{"compound": "MnPd4Ag", "space_group": "Pmmm, No. 47", "method": "r2SCAN", "volume of the conventional unit cell (6 atoms) [Å³]": 91.68}
{"compound": "RbMg2AsSe", "space_group": "I-4m2", "method": "PBEsol+D3", "volume of the conventional unit cell (Z = 2) [Å³]": 316.1}
{"compound": "Hf2NbB6", "space_group": "P6/mmm", "method": "r2SCAN", "volume of the conventional unit cell (9 atoms) [Å³]": 86.85}
{"compound": "BaZnCrO4", "space_group": "P63", "method": "PBE", "volume of the conventional unit cell [Å³]": 229.9, "number of atoms in the cell": 14}